Task: estimate the WC result for a (010)-oriented ordered Mg0.5Hg0.5S surface in Cm (5.7 Å thick) (remark: doubtful: it includes the strain energy of another functional's geometry).
Answer: surface energy 0.5 J/m²

Q: What does DFT-r2SCAN give for a (103)-oriented LaMnRhSi2 surface in I-4m2?
A: The surface energy is 1.4 J/m².

Q: What does HSE12s+SOC give for the (101) surface of YNi2Cu4 in I4/mmm (7.6 Å film) (remark: doubtful: it includes the strain energy of another functional's geometry)?
A: The surface energy is 1.5 J/m².

Task: estimate the DFT-r2SCAN result for a (11-20)-oriented Ca6La6ScAl12Hf6SbO48 surface in R-3 (remark: may be polar).
Answer: surface energy 1.7 J/m²

Task: estimate the r2SCAN+rVV10 result for a (102)-oriented HfWSi surface in Pnma.
Answer: surface energy 3.1 J/m²

Q: What does PET-MAD-S 1.6 (machine-learned potential) give for a (010)-oriented WGeAs surface in C2/m (4.9 Å thick)?
A: The surface energy is 1.7 J/m².

Task: estimate the EAM (force field) result for the (110) surface of NiAu3 in P4/mmm (6.1 Å film).
Answer: surface energy 1.1 J/m²

Task: estimate the DFT-r2SCAN result for a (001)-oriented Cu2ZnSiSe3S surface in Cm.
Answer: surface energy 0.4 J/m²

Task: estimate the DFT-r2SCAN result for the (01-12) surface of Ti5Al2C3 in R-3m (ending in half a plane of TiC over Al).
Answer: surface energy 2.7 J/m²

Task: estimate the DFT-r2SCAN result for a (211)-oriented Ag3Sn2Si3P6 surface in I-43m (remark: may be polar).
Answer: surface energy 0.9 J/m²

Q: What does DFT-r2SCAN give for a (001)-oriented Mg12CdZn23O36 surface in Cm?
A: The surface energy is 1.1 J/m².

Q: What does MACE-MPA-0 (machine-learned potential) give for a (001)-oriented CoNi2Al4 surface in C2/m (12.4 Å thick)?
A: The surface energy is 2.0 J/m².